NiCr3S6 (R-3) (at 600 K) was studied in r²SCAN, where its cubic anharmonic force as a percentage of the harmonic force at classical thermal displacements equals 25, its percent of heat-carrying phonon scattering due to four-phonon processes equals 14 and its tunnelling contribution as a percentage of thermal conductivity equals 11. monoclinic PdGeS3 (C2/m) (absolute temperature 300 K) was studied in r2SCAN+rVV10, where its cubic anharmonic force as a percentage of the harmonic force at classical thermal displacements equals 16, its percent of heat-carrying phonon scattering due to four-phonon processes equals 12 and its tunnelling contribution as a percentage of thermal conductivity equals 1. Within r²SCAN, monoclinic Mn3Ag2S6 (C2/m) (absolute temperature 300 K) is found to have a cubic anharmonic force as a percentage of the harmonic force at classical thermal displacements of 22, a percent of heat-carrying phonon scattering due to four-phonon processes of 29 and a tunnelling contribution as a percentage of thermal conductivity of 35. tetragonal MgK2H4 (I4/mmm) (absolute temperature 300 K) was studied in r²SCAN, where its cubic anharmonic force as a percentage of the harmonic force at classical thermal displacements equals 21, its percent of heat-carrying phonon scattering due to four-phonon processes equals 7 and its tunnelling contribution as a percentage of thermal conductivity equals 2. Within r²SCAN, monoclinic Mg6Se5S (C2/m) (absolute temperature 300 K) is found to have a cubic anharmonic force as a percentage of the harmonic force at classical thermal displacements of 20 and a percent of heat-carrying phonon scattering due to four-phonon processes of 11. Within r2SCAN+U, tetragonal MnCoMg14O16 (P4/mmm) (absolute temperature 300 K) is found to have a cubic anharmonic force as a percentage of the harmonic force at classical thermal displacements of 13 and a percent of heat-carrying phonon scattering due to four-phonon processes of 5. Within r²SCAN, RbTi2(PO4)3 (R-3c) (at 300 K) is found to have a cubic anharmonic force as a percentage of the harmonic force at classical thermal displacements of 13, a percent of heat-carrying phonon scattering due to four-phonon processes of 20 and a tunnelling contribution as a percentage of thermal conductivity of 35. orthorhombic strontium orthoplumbate (Sr2PbO4) (Pbam) (absolute temperature 600 K) was studied in r²SCAN, where its cubic anharmonic force as a percentage of the harmonic force at classical thermal displacements equals 26, its percent of heat-carrying phonon scattering due to four-phonon processes equals 11 and its tunnelling contribution as a percentage of thermal conductivity equals 11. cubic NiMg31O32 (Pm-3m) (absolute temperature 300 K) was studied in r2SCAN+U, where its cubic anharmonic force as a percentage of the harmonic force at classical thermal displacements equals 12 and its percent of heat-carrying phonon scattering due to four-phonon processes equals 4. Within r²SCAN, tetragonal WAl2O6 (P4_2/mnm) (absolute temperature 600 K) is found to have a cubic anharmonic force as a percentage of the harmonic force at classical thermal displacements of 18, a percent of heat-carrying phonon scattering due to four-phonon processes of 7 and a tunnelling contribution as a percentage of thermal conductivity of 14. CmTeCl (P4/nmm) (at 600 K) was studied in r2SCAN+rVV10, where its cubic anharmonic force as a percentage of the harmonic force at classical thermal displacements equals 23, its percent of heat-carrying phonon scattering due to four-phonon processes equals 12 and its tunnelling contribution as a percentage of thermal conductivity equals 7. tetragonal AlGaCoO4 (P4_1) (absolute temperature 300 K) was studied in r2SCAN+U, where its cubic anharmonic force as a percentage of the harmonic force at classical thermal displacements equals 14, its percent of heat-carrying phonon scattering due to four-phonon processes equals 2 and its tunnelling contribution as a percentage of thermal conductivity equals 2. hexagonal SnMgCa (P-62m) (absolute temperature 300 K) was studied in r²SCAN, where its cubic anharmonic force as a percentage of the harmonic force at classical thermal displacements equals 19, its percent of heat-carrying phonon scattering due to four-phonon processes equals 4 and its tunnelling contribution as a percentage of thermal conductivity equals 3. orthorhombic SnGe3O8 (Immm) (absolute temperature 300 K) was studied in r²SCAN, where its cubic anharmonic force as a percentage of the harmonic force at classical thermal displacements equals 11, its percent of heat-carrying phonon scattering due to four-phonon processes equals 4 and its tunnelling contribution as a percentage of thermal conductivity equals 2. tetragonal Bi2Ni2HfMg (I-42d) (absolute temperature 600 K) was studied in r²SCAN, where its cubic anharmonic force as a percentage of the harmonic force at classical thermal displacements equals 21, its percent of heat-carrying phonon scattering due to four-phonon processes equals 10 and its tunnelling contribution as a percentage of thermal conductivity equals 5. Within r2SCAN+rVV10, ottemannite tin sesquisulfide (absolute temperature 600 K) is found to have a cubic anharmonic force as a percentage of the harmonic force at classical thermal displacements of 23, a percent of heat-carrying phonon scattering due to four-phonon processes of 17 and a tunnelling contribution as a percentage of thermal conductivity of 19. rhombohedral AlSiSe (R-3m) (absolute temperature 300 K) was studied in r2SCAN+rVV10, where its cubic anharmonic force as a percentage of the harmonic force at classical thermal displacements equals 16, its percent of heat-carrying phonon scattering due to four-phonon processes equals 7 and its tunnelling contribution as a percentage of thermal conductivity equals 0.00. tetragonal ZrHfBa2N4 (P4mm) (absolute temperature 600 K) was studied in r²SCAN, where its cubic anharmonic force as a percentage of the harmonic force at classical thermal displacements equals 20, its percent of heat-carrying phonon scattering due to four-phonon processes equals 18 and its tunnelling contribution as a percentage of thermal conductivity equals 11. orthorhombic IrMg2BiO8 (Cmmm) (absolute temperature 300 K) was studied in r²SCAN, where its cubic anharmonic force as a percentage of the harmonic force at classical thermal displacements equals 14, its percent of heat-carrying phonon scattering due to four-phonon processes equals 6 and its tunnelling contribution as a percentage of thermal conductivity equals 2. Within r²SCAN, trigonal BiGeSbO6 (P312) (absolute temperature 600 K) is found to have a cubic anharmonic force as a percentage of the harmonic force at classical thermal displacements of 19, a percent of heat-carrying phonon scattering due to four-phonon processes of 14 and a tunnelling contribution as a percentage of thermal conductivity of 15. Within r²SCAN, Zn(OH)F (Pnma) (at 300 K) is found to have a cubic anharmonic force as a percentage of the harmonic force at classical thermal displacements of 22 and a percent of heat-carrying phonon scattering due to four-phonon processes of 11. monoclinic RuZnLaSrO6 (Pc) (absolute temperature 300 K) was studied in r²SCAN, where its cubic anharmonic force as a percentage of the harmonic force at classical thermal displacements equals 16, its percent of heat-carrying phonon scattering due to four-phonon processes equals 8 and its tunnelling contribution as a percentage of thermal conductivity equals 16. monoclinic AlGaSe3 (Cc) (absolute temperature 600 K) was studied in r2SCAN+rVV10, where its cubic anharmonic force as a percentage of the harmonic force at classical thermal displacements equals 25, its percent of heat-carrying phonon scattering due to four-phonon processes equals 14 and its tunnelling contribution as a percentage of thermal conductivity equals 4. LaScTe3 (Pnma) (at 600 K) was studied in r2SCAN+rVV10, where its cubic anharmonic force as a percentage of the harmonic force at classical thermal displacements equals 27, its percent of heat-carrying phonon scattering due to four-phonon processes equals 22 and its tunnelling contribution as a percentage of thermal conductivity equals 33.